Calculated properties

At the r2SCAN+rVV10 level, C10H13ClN4O (space group Cc) shows an EFG Vzz (O) of -15.8 ×10²¹ V/m², an oxygen electric field gradient (EFG) asymmetry parameter of 0.06, a size of the O NMR quadrupolar coupling CQ of 9.79 MHz, a max. NQR freq. (O) of 2.94 MHz, an EFG Vzz (Cl) of 33.6 ×10²¹ V/m² and a chlorine electric field gradient (EFG) asymmetry parameter of 0.20.
According to rVV10, C5H16N2O10P2 (space group P-1) (at 2 GPa) (remark: doubtful) has a conduction-band effective mass of 8.60 m_0.
According to HSE06 hybrid DFT, TaCs3Te4 (space group Pnma) has a calculated smallest valence-to-conduction band separation at the same k-point of 2.38 eV and a calculated Eg^SOC of 2.28 eV.
At the r2SCAN with HSE06 band edges level, Nb on Hf's site in HfTiO4 (space group P2/c) (remark: further charges may be stable) shows a no. of unpaired electrons for defect charge +1 of 0.00 and a no. of unpaired electrons for defect charge 0 of 1.